## full-Heusler TiRu2Ge
PET-OMAD-S (machine-learned potential) results
cell volume V (Z = 4): 216.8 Å³

## Sc5AsSe5 (No. 12)
r2SCAN+rVV10 results
cell volume V: 477.0 Å³
number of atoms in the cell: 22

## Sr4As (Pm-3m)
hybrid DFT (HSE06) results
cell volume V: 238.5 Å³
number of formula units Z: 1

## CaMgScWO6 (Cm)
SevenNet-0 (machine-learned potential) results
cell volume V (Z = 2): 241.2 Å³

## HfSSe (No. 12)
rev-vdW-DF2 results
cell volume V (Z = 4): 283.4 Å³
volume per atom: 23.62 Å³

## Mo2O3 (R-3c)
DFT (r2SCAN) results
cell volume V (hexagonal axes): 313.6 Å³
number of formula units Z: 6

## In3PSb2 (No. 69)
MACE-MPA-0 (machine-learned potential) results
remark: doubtful: the cell's symmetry or starting geometry may have kept it from a lower structure
cell volume V (24 atoms): 627.9 Å³

## Y4FeZn3 (No. 123)
PET-OMat-S (machine-learned potential) results
cell volume V (Z = 1): 176.5 Å³
volume per atom: 22.06 Å³

## HfZr2TiO8 (Cm)
PET-MAD-S 1.6 (machine-learned potential) results
cell volume V (24 atoms): 325.1 Å³

## Ba5NiZn2 (No. 69)
DFT (r2SCAN) results
cell volume V (Z = 8): 2491 Å³
volume per atom: 38.92 Å³

## Ba2PbThO6 (No. 148)
DFT (r2SCAN) results
cell volume V (hexagonal axes): 510.9 Å³
number of atoms in the cell: 30
volume per atom: 17.03 Å³

## K2YbP4O12 (No. 82)
DFT (r2SCAN) results
cell volume V: 536.6 Å³
number of atoms in the cell: 38

## CaMgAl2 (No. 225)
DFT (r2SCAN) results
cell volume V (Z = 4): 345.8 Å³

## Al3InN4 (Pm-3m)
DFT (r2SCAN) results
cell volume V: 76.70 Å³
number of formula units Z: 1

## ReBe12 (I4/mmm)
DFT (r2SCAN) results
cell volume V: 213.5 Å³
number of atoms in the cell: 26

## Hf2AgCu (P4mm)
MS-PBEl results
cell volume V (4 atoms): 71.36 Å³